| compound | space group | case | method | result |
|---|---|---|---|---|
| P14Sr3 | P21/c | at 300 K | DFT-r2SCAN | lattice thermal conductivity κ_L 0.56 W m-1 K-1; phonon thermal conductivity of the isotopically pure crystal 0.56 W m-1 K-1; lattice thermal conductivity at a grain size of 100 nm 0.51 W m-1 K-1; thermal diffusivity of the lattice 0.37 mm²/s; isochoric volumetric heat capacity 1.51 MJ/(m³ K); heat-capacity-weighted anharmonic linewidth-to-frequency ratio in percent 3.0 |
| Rb4NaNp3O12 | I4/mmm | - | r2SCAN+U | largest sphere-integrated spin magnetisation 0.91 μB; average spin splitting in the highest 1 eV of occupied states 0.022 eV; average spin splitting in the lowest 1 eV of unoccupied states 0.016 eV; ΔE (lowest non-altermagnetic order minus lowest altermagnetic order) 0.1 meV per magnetic atom |